Calculated properties

Crystal; Space group; Case; Theory; Remark; Electronic heat capacity coefficient [mJ/(mol K²)]; lab value
Co4Ni3Ga; I4/mmm; +1% isotropic strain within the (001) plane; PBEsol+DMFT; -; 117.76; -
Mn3N; -; (11-20) film, about 8 Å thick, with Ni for the outermost Mn; PBEsol+DMFT; -; 16.800; -
CrB-type VB; Cmcm; under uniaxial strain of -2.25% in the [100] direction; PBEsol+DMFT; -; 1.720; -
Y2TiInN; P4/mmm; keeping the Y2HfInN lattice; PBEsol+DMFT; -; 26.080; -
Zr3VRu4; Im-3m; -; PBEsol+DMFT; -; 21.208; -
Ti2Ag; I4/mmm; -; PBEsol+DMFT; -; 5.211; -
TiV2Ta3Ge3; Amm2; -; PBEsol+DMFT; -; 47.610; -
MoAs2; C2/m; +3.6% biaxial strain in the (001) plane; PBEsol+DMFT; -; 3.579; -
Fe2Al3; P-3m1; on the lattice of Fe2Ga3; PBEsol+DMFT; -; 48.965; -
Ti6Bi2N(0001) surface; P-3m1; film 4.8 angstroms in thickness; PBEsol+DMFT; -; 63.792; -
RuNi3Cu3; I4mm; -; PBEsol+DMFT; -; 53.991; -
B2 NiAl; Pm-3m; -; PBEsol+DMFT; -; 1.988; -
Cr5Mn; Cmmm; -; PBEsol+DMFT; -; 34.242; -
Sc3RuAl3Sn2; P-62m; (10-10) surface, 6.0 Å film; PBEsol+DMFT; -; 17.289; -
CuIrCoSn; F-43m; -; PBEsol+DMFT; -; 7.488; -
orthorhombic CrB; -; shear strain of +3% between the [001] and [010] directions; PBEsol+DMFT; -; 4.070; -
LiRuO3; R3c; -; PBEsol+DMFT; -; 13.225; -
Zr2OsCo; R-3m; biaxially strained by +3% in the (110) plane, cell otherwise fixed; PBEsol+DMFT; not the ground state; 23.220; -
V2CGe; C2/m; -; PBEsol+DMFT; -; 10.320; V2CGe (MAX phase, P63/mmc): Sommerfeld coefficient 19 mJ/(mol K²) (low-temperature heat capacity)
Hf3NbZn8; P3m1; -; PBEsol+DMFT; -; 33.18; -
CoPd3Se6; R-3; -; PBEsol+DMFT; -; 12.13; -
CaPd2AsP3; Imm2; -1.2% isotropic strain within the (001) plane; PBEsol+DMFT; -; 1.540; -
NiAl4Ga; P4/mmm; keeping the NiAl4Si lattice; PBEsol+DMFT; -; 3.708; -
Hf3Zr3PdSb2; P-62m; +1.5% isotropic strain within the (0001) plane; PBEsol+DMFT; -; 12.249; -